Compound, Symmetry, Method, Magnetization M [μB/atom]
CGa₂V₆, I4/mmm, r2SCAN, 0.0